Calculated properties

compound, space group, functional, unit cell volume [Å³], number of formula units Z
C11H12N4O7S, "P1, #1", r2SCAN+rVV10, 675.5, 2